First-principles data

trigonal silicon nitride (10-10)/orthorhombic RuGa2(111) heterojunction by r²SCAN+rVV10 with HSE06 band edges → valence band offset of Si3N4 with respect to RuGa2 -2.58 eV, conduction band offset of Si3N4 with respect to RuGa2 2.97 eV
Mg2V2Rh5Al (R-3m, #166) by r2SCAN (remark: the magnetic order is undecided) → net magnetic moment μ 0.0 μB per atom
hexagonal Nb3Se4(10-10)/tetragonal tin dioxide (110) interface by r²SCAN+rVV10 (remark: this method failed a lab check: work of separation) → work of separation per unit area 1.44 J/m^2
Sr5Zn5Ga2 (C2/m, #12) by r2SCAN → elastic constant C46 -3.8 GPa
Pd2CrSe4 (P4122) by r2SCAN → net magnetic moment μ 0.0 μB per atom
TmCo3B2 (P6/mmm, #191), (11-20) slab, TmCoB2-terminated, with 2 Co beneath by r2SCAN → work function 3.3 eV
C16H16BLiO20 (I-4, #82) by r²SCAN+rVV10 → mean Bader effective charge Q_B of Li 0.92 e, mean Bader effective charge Q_B of H 0.09 e, mean Bader effective charge Q_B of B 2.42 e, mean Bader effective charge Q_B of C 1.24 e, mean Bader effective charge Q_B of O -1.23 e
ZrSe2 (zirconium diselenide) (R-3m, #166) by r²SCAN+rVV10 → vibrational Helmholtz free energy at 50 K 27 meV/atom, vibrational Helmholtz free energy at 100 K 22 meV/atom, vibrational Helmholtz free energy at 200 K 0.0 meV/atom, vibrational Helmholtz free energy at 298 K -33 meV/atom, vibrational Helmholtz free energy at 600 K -177 meV/atom, vibrational Helmholtz free energy at 1000 K -428 meV/atom
BaHfTe3 (Pnma, #62) by HSE06 → theoretical energy band gap 0.3 eV
La2FeCuN (P4/mmm, #123) by r2SCAN → elastic constant C11 157 GPa, elastic constant C12 49.1 GPa, elastic constant C13 37.7 GPa, elastic constant C33 240 GPa, elastic constant C44 30.7 GPa, elastic constant C66 23.5 GPa
V2Pt9Au (P4/mmm, #123) by r²SCAN + SOC → m_orb(V) for M ∥ c 0.072 μ_B, μ_orb of V (spins ∥ a) 0.061 μ_B
V5Ru2 (C2/m, #12) by r2SCAN → elastic constant C11 409 GPa, elastic constant C12 147 GPa, elastic constant C13 166 GPa, elastic constant C22 434 GPa, elastic constant C23 158 GPa, elastic constant C33 418 GPa
RhPtNiAl3 (P4mm, #99) by PBEsol → ΔE_f -0.9 eV/atom
Ba2CoF6 (Cmce, #64) by r²SCAN+U → elastic shear modulus 23.1 GPa, E-modulus 62.1 GPa, Poisson's ratio 0.35, volumetric mass density 4.92 g cm⁻³, bulk modulus (K) 67.3 GPa, universal anisotropy index (5G_V/G_R + K_V/K_R − 6) 2.0
tetragonal NiZn, (101) slab, NiZn-terminated, with NiZn beneath by r2SCAN → mean of the two principal surface stresses (tension positive) 2.9 N/m
SrPt3Al5 (Cmcm, #63) by r2SCAN → bulk modulus 113 GPa